DFT results

1. TaWMoAs3 [P3m1, trigonal]: PBEsol unit-cell volume 97.70 Å³, number of formula units Z 1, volume per atom 16.28 Å³
2. NaTlSe2 [I-42d]: PBE unit cell volume 535.2 Å³, number of atoms in the cell 16
3. Ge2SnSe2Te [Imm2, orthorhombic]: PET-MAD-S 1.6 (machine-learned potential) unit-cell volume (12 atoms) 317.5 Å³, volume per atom 26.46 Å³
4. ordered Sn0.1Si0.9 [I-4, tetragonal]: GFN1-xTB (tight binding) unit cell volume (20 atoms) 454.0 Å³
5. In2SnS [I-42d, tetragonal]: GAM unit cell volume 553.7 Å³, number of formula units Z 4
6. C16H10N2O3 [P-1, triclinic]: r2SCAN+rVV10 unit cell volume (62 atoms) 595.8 Å³, volume per atom 9.610 Å³
7. Heusler YCu2In: PET-OMat-S (machine-learned potential) conventional cell volume 291.1 Å³, number of formula units Z 4, volume per atom 18.20 Å³
8. Mg2Bi3As [C2, monoclinic]: PBEsol unit cell volume 355.9 Å³, number of atoms in the cell 12